DFT (PBEsol) gives A15 V3Sn an E_f of -0.1 eV atom⁻¹. Experimentally, it has a formation enthalpy of -66.9 kJ/mol (cubic, 298 K).
DFT (PBEsol) gives SrMg2Ag3 in P6/mmm an E_f of -0.2 eV atom⁻¹.
r2SCAN+rVV10 gives HfGe2MoTe3O2F16 in C2 an E_f of -2.5 eV atom⁻¹.
MACE-MPA-0+D3(BJ) (machine-learned potential) predicts that orthorhombic InGaAl3P5 in Imm2 has an E_f of -0.5 eV atom⁻¹.
r2SCAN meta-GGA predicts that orthorhombic Sc6Rh2Ga in Immm has an E_f of -0.6 eV atom⁻¹.
r2SCAN+rVV10 predicts that tetragonal La4Bi2O in I4/mmm has an E_f of -1.6 eV atom⁻¹.
r2SCAN+rVV10 predicts that tetragonal La8GeP5 in I-4 has an E_f of -1.5 eV atom⁻¹.
r2SCAN meta-GGA gives tetragonal Ba4SrIn in P4/mmm an E_f of -0.2 eV atom⁻¹.
r2SCAN+rVV10 gives cubic perovskite AgMgF3 in Pm-3m an E_f of -2.8 eV atom⁻¹.
r2SCAN meta-GGA gives monoclinic Sr2Pd2Ag in C2/c an E_f of -0.5 eV atom⁻¹.
optB86b-vdW gives monoclinic Cu2MgIn2Se5 in Cm (remark: doubtful: it includes the strain energy of another functional's geometry) an E_f of -0.6 eV atom⁻¹.
HSE06 hybrid DFT predicts that orthorhombic ZrNbV2N4 in Pmm2 (remark: doubtful: it includes the strain energy of another functional's geometry) has an E_f of -1.3 eV atom⁻¹.
TPSS predicts that tetragonal Zr2GaSb3 in P-4m2 (remark: doubtful: it includes the strain energy of another functional's geometry) has an E_f of -0.6 eV atom⁻¹.
DFT (PBEsol) predicts that Li3TaO4 in C2/m has an E_f of -2.5 eV atom⁻¹.
r2SCAN+rVV10 predicts that rhombohedral ZnGeSb2 in R3m has an E_f of 0.0 eV atom⁻¹.
WC predicts that ScPdCdZn in F-43m has an E_f of -0.5 eV atom⁻¹.
r2SCAN+SOC gives tetragonal HfTiRh6 in P4/mmm an E_f of -0.7 eV atom⁻¹.
BEEF-vdW gives tetragonal WRu2Si in P4/mmm an E_f of -0.3 eV atom⁻¹.
r2SCAN+rVV10 predicts that monoclinic C10H14N8NiO2 in C2/m has an E_f of -0.1 eV atom⁻¹.
HSE06 hybrid DFT gives MnNiSi in Pnma (remark: doubtful: it includes the strain energy of another functional's geometry) an E_f of -0.4 eV atom⁻¹.
DFT (PBEsol) gives rhombohedral Ba4N2BrI in R-3m an E_f of -1.3 eV atom⁻¹.
r2SCAN meta-GGA predicts that Ba2Cu5Si4 in C2/m has an E_f of -0.3 eV atom⁻¹.
HSE06 hybrid DFT gives orthorhombic NiGe2 in Pnnm an E_f of -0.1 eV atom⁻¹.
DFT (PBEsol) gives rhombohedral AgCu5 in R32 an E_f of 0.1 eV atom⁻¹.